Calculated properties

r2SCAN meta-GGA predicts that Ba3Fe2O5Te (P4/mmm) has a cell volume of 196.8 Å³ and a number of formula units Z of 1.

DFT (PBEsol) gives ordered In0.25Ga0.25Al0.5Sb (No. 8) a volume of the conventional unit cell (16 atoms) of 485.8 Å³ and a volume per atom of 30.36 Å³.

DFT-LDA predicts that Mg$_4$Se$_3$S (Pm$\bar{3}$m) has a volume of the conventional unit cell of 155.6 Å³ and a number of atoms in the cell of 8.

r2SCAN meta-GGA predicts that Tm$_2$O$_2$Se (P$\bar{3}$m1) has a unit cell volume (5 atoms) of 81.55 Å³.